First-principles data

When Dy(Tl) in Li5TlO4 (space group P42/nmc, No. 137) (Δμ at the growth limit of lowest defect ΔH_f) is calculated with r2SCAN with HSE06 band edges, the formation energy with the Fermi level at midgap is 0.52 eV. We ran r2SCAN with HSE06 band edges on Be(B) in Ba3Al(BO3)3 (space group R-3, No. 148) (Δμ at the growth limit of lowest defect ΔH_f) and found that its formation energy with the Fermi level at midgap is 0.46 eV.